* fluorite zirconium dioxide: r2SCAN conventional cell volume (Z = 4) 131.8 Å³, volume per atom 10.98 Å³
* monoclinic hafnium niobium sulfide (HfNbS₄) (C2/m): r²SCAN+D3(BJ) unit cell volume 247.1 Å³, number of formula units Z 2
* monoclinic lanthanum yttrium tantalum oxide (LaYTa₂O₈) (P2): PBEsol volume of the conventional unit cell 154.2 Å³, number of formula units Z 1, volume per atom 12.85 Å³
* triclinic Ti₆IrPt₆Ge₂As₅ (P1): r2SCAN unit-cell volume (Z = 1) 364.6 Å³
* tetragonal intermetallic TaNbMo₃ (I4mm): PBEsol cell volume (10 atoms) 161.1 Å³, volume per atom 16.11 Å³
* α-PbO2-type manganese(II) fluoride: r²SCAN+U cell volume 154.7 Å³, number of atoms in the cell 12
* AgLiCl2 (R-3m): PBEsol conventional cell volume (hexagonal axes) 221.4 Å³, number of atoms in the cell 12
* monoclinic silver titanium fluoride (Ag₃TiF₇) (Cm): PBEsol unit cell volume 297.0 Å³, number of atoms in the cell 22
* orthorhombic tantalum titanium niobium oxide (TaTi₂NbO₈) (Pmmm): MACE-MPA-0 (machine-learned potential) cell volume 137.9 Å³, number of formula units Z 1
* monoclinic rubidium sodium platinum carbide (RbNaPtC₂) (P2₁/m): r²SCAN+rVV10 cell volume V 215.3 Å³, number of formula units Z 2
* orthorhombic intermetallic Au₃Cu₂ (Immm): PBEsol unit-cell volume 148.0 Å³, number of atoms in the cell 10
* ZrCrMnOs (I-4m2): PET-OMat-S (machine-learned potential) unit cell volume 118.6 Å³, number of atoms in the cell 8, volume per atom 14.83 Å³
* L21 Ni₂TaGa: r2SCAN unit cell volume 207.7 Å³, number of atoms in the cell 16, volume per atom 12.98 Å³
* trigonal Mg₂HgSSe₂ (P3m1): r²SCAN+SOC unit cell volume (Z = 1) 156.1 Å³
* rhombohedral CuGaS₂ (copper gallium sulfide) (R3̄m): SevenNet-l3i5 (machine-learned potential) unit cell volume (hexagonal axes, 12 atoms) 191.7 Å³, volume per atom 15.98 Å³
* tetragonal rubidium zirconium arsenide (Rb₂ZrAs₂) (I4̄2d): r²SCAN+rVV10 volume of the unit cell (20 atoms) 681.2 Å³
* orthorhombic intermetallic YSc₂Mg (Immm): r2SCAN unit-cell volume 210.5 Å³, number of atoms in the cell 8
* tetragonal titanium tungsten germanide (TiWGe) (P4/nmm): PET-OMat-S (machine-learned potential) volume of the unit cell (6 atoms) 98.68 Å³
* La2MgSiO6 (R-3): HSEsol cell volume V (hexagonal axes) 322.5 Å³, number of formula units Z 3
* trigonal thallium indium molybdenum oxide (TlInMo₂O₈) (P3̄m1): SevenNet-0 (machine-learned potential) cell volume V (12 atoms) 236.1 Å³
* trigonal intermetallic Nb₄Al₃Mo₂ (P3̄m1): MACE-MPA-0 (machine-learned potential) cell volume V (9 atoms) 147.2 Å³, volume per atom 16.36 Å³
* half-Heusler ErNiSb: LDA unit cell volume (12 atoms) 238.0 Å³, volume per atom 19.83 Å³
* cubic intermetallic Cd₃In (Pm3̄m): rev-vdW-DF2 volume of the conventional unit cell (4 atoms) 91.33 Å³, volume per atom 22.83 Å³
* tetragonal RbK₂OCl (P4/mbm): LDA cell volume V (10 atoms) 254.5 Å³, volume per atom 25.45 Å³